Computed values

crystal	space group	functional	remark	result
KNaAsH	#156	HISS	-	volume of the conventional unit cell 99.39 Å³; number of atoms in the cell 4
TiCo3B	#221	MACE-MPA-0 (machine-learned potential)	-	volume of the conventional unit cell (5 atoms) 54.27 Å³
HfBi	#198	DFT (PBEsol)	-	volume of the conventional unit cell 186.2 Å³; number of formula units Z 4
AuIn2	#164	DFT (PBEsol)	-	volume of the conventional unit cell (3 atoms) 67.39 Å³; volume per atom 22.46 Å³
WAg5	#155	SOGGA	-	volume of the conventional unit cell (hexagonal axes, 18 atoms) 290.5 Å³
Yb5Sn3	#140	DFT (r2SCAN)	-	volume of the conventional unit cell (32 atoms) 944.3 Å³; volume per atom 29.51 Å³
C6H16O4P2	#2	SevenNet-l3i5+D3(BJ) (machine-learned potential)	-	volume of the conventional unit cell 240.3 Å³; number of atoms in the cell 28; volume per atom 8.581 Å³
NaCl-type sodium bromide	-	LAK	-	volume of the conventional unit cell 209.5 Å³; number of formula units Z 4; volume per atom 26.19 Å³
C4H10S	#1	rVV10	doubtful	volume of the conventional unit cell 269.6 Å³; number of atoms in the cell 30; volume per atom 8.986 Å³
WCo7	I4/mmm	PET-OMat-S (machine-learned potential)	-	volume of the conventional unit cell 180.2 Å³; number of atoms in the cell 16
SrSnTi2O6	#99	DFT (PBEsol)	-	volume of the conventional unit cell 121.0 Å³; number of formula units Z 1
InGaAlSb3	#156	DFT (PBEsol)	-	volume of the conventional unit cell (6 atoms) 183.6 Å³